{"compound": "La6RuIn2", "space_group": "P-62m", "method": "r²SCAN", "μ_In [Bohr magnetons]": -0.05}
{"compound": "Fe2Pd3", "space_group": "I4/mmm", "method": "r²SCAN", "μ_Fe [Bohr magnetons]": 3.29}
{"compound": "1T-CrSe2", "method": "r2SCAN+rVV10", "μ_Cr [Bohr magnetons]": 2.65, "μ_Se [Bohr magnetons]": -0.21}
{"compound": "Li7NpO6", "space_group": "R3", "method": "r2SCAN+U", "μ_Np [Bohr magnetons]": 1.84}
{"compound": "AlFe3", "space_group": "No. 139", "method": "r²SCAN", "μ_Al [Bohr magnetons]": -0.12}
{"compound": "AtBaNiO6", "space_group": "No. 5", "method": "r2SCAN+U", "μ_Ni [Bohr magnetons]": 0.99}
{"compound": "CoGa2Ir2Mn2V", "space_group": "No. 115", "method": "r²SCAN", "μ_V [Bohr magnetons]": -2.24, "μ_Mn [Bohr magnetons]": 3.29, "μ_Co [Bohr magnetons]": 1.34, "μ_Ga [Bohr magnetons]": -0.04}
{"compound": "AuBr8Mn2", "space_group": "No. 12", "method": "r2SCAN+U+rVV10", "μ_Mn [Bohr magnetons]": 4.27}
{"compound": "Li2WBr6", "space_group": "R-3", "method": "r2SCAN+U+rVV10", "μ_W [Bohr magnetons]": 1.42}
{"compound": "Sr8Rh3IrO16", "space_group": "I-4", "method": "r²SCAN", "μ_Ir [Bohr magnetons]": 0.72}
{"compound": "ordered MnSb0.5As0.5", "space_group": "No. 187", "method": "r²SCAN", "μ_Mn [Bohr magnetons]": 3.84, "μ_Sb [Bohr magnetons]": -0.19, "μ_As [Bohr magnetons]": -0.15}
{"compound": "K2MoO8PYb", "space_group": "No. 73", "method": "r²SCAN", "μ_Yb [Bohr magnetons]": 0.95}